r²SCAN predicts that V3Te4 in P63/m has a lowest zone-center optical phonon frequency (negative if imaginary) of 48.28 1/cm.
PBEsol predicts that CaCuAs in P6_3/mmc has a lowest zone-center optical phonon frequency (negative if imaginary) of 83.07 1/cm.
PET-OMAD-S (machine-learned potential) gives NbIr in P4/mmm (-1.5% uniaxial strain along [100], other dimensions held) a lowest zone-center optical phonon frequency (negative if imaginary) of 154.5 1/cm.
HSEsol gives PtPdSi in F-43m a lowest zone-center optical phonon frequency (negative if imaginary) of 186.4 1/cm.
non-SCC DFTB (tight binding) predicts that 27R-silicon carbide has a lowest zone-center optical phonon frequency (negative if imaginary) of 102.6 1/cm.
PET-OMat-S (machine-learned potential) gives TaNb3C2Sb2 in P3m1 a lowest zone-center optical phonon frequency (negative if imaginary) of 68.79 1/cm.
BEEF-vdW gives H3SBr in R3m ([1-100] axis strained uniaxially by -3%) (remark: doubtful: it relaxed to a cell whose proportions differ from the given one's by over 8%) a lowest zone-center optical phonon frequency (negative if imaginary) of 96.43 1/cm.
PET-MAD-S 1.6 (machine-learned potential) gives Cd2HgZnSe3S in Pmm2 (under biaxial strain of +2.4% in the (001) plane) a lowest zone-center optical phonon frequency (negative if imaginary) of 26.17 1/cm.
HSE06 predicts that Ag2InGaSe2Te2 in C2 (+3% (001) biaxial strain, out-of-plane dimension fixed) has a lowest zone-center optical phonon frequency (negative if imaginary) of 18.66 1/cm.
PBEsol gives Ga4AlPSb4 in R3m a lowest zone-center optical phonon frequency (negative if imaginary) of 33.87 1/cm.
HSEsol gives CaCu2SiO4 in I-42m a lowest zone-center optical phonon frequency (negative if imaginary) of 62.34 1/cm.
PBEsol gives SrZn2P2 in P-3m1 (under 3 GPa) a lowest zone-center optical phonon frequency (negative if imaginary) of 87.52 1/cm, an average κ_L at room temperature of 11.22 W/mK, a lattice thermal conductivity perpendicular to the c axis at room temperature of 13.20 W/mK, a κ_L along the c axis at room temperature of 7.268 W/mK and an orientation-averaged phonon thermal conductivity at room temperature for isotopically pure material of 12.03 W/mK.
In experiments on unstrained PbTiO3 (P4mm), the thermal conductivity is 2 W/(m K) (single crystal). r²SCAN predicts that tetragonal PbTiO3 in P4mm (+1% biaxial strain in the (110) plane) has a lowest zone-center optical phonon frequency (negative if imaginary) of 95.26 1/cm and a lattice thermal conductivity perpendicular to the c axis at room temperature of 5.970 W/mK.
PBEsol gives ZnY2GeO6 in R-3 a lowest zone-center optical phonon frequency (negative if imaginary) of 97.36 1/cm.
HISS gives WC-type zirconium monosulfide in P-6m2 (under biaxial strain of +2% in the (10-10) plane) a lowest zone-center optical phonon frequency (negative if imaginary) of 303.9 1/cm.
HSE06 gives ScCu4ZnAl2 in P4/mmm a lowest zone-center optical phonon frequency (negative if imaginary) of 44.85 1/cm.
PET-MAD-S 1.6+D3(BJ) (machine-learned potential) gives BeCd2Hg3Te6 in P3m1 a lowest zone-center optical phonon frequency (negative if imaginary) of 11.33 1/cm, an average κ_L at room temperature of 0.905 W/mK, a lattice thermal conductivity perpendicular to the c axis at room temperature of 0.926 W/mK, a κ_L along the c axis at room temperature of 0.862 W/mK and an orientation-averaged phonon thermal conductivity at room temperature for isotopically pure material of 0.909 W/mK.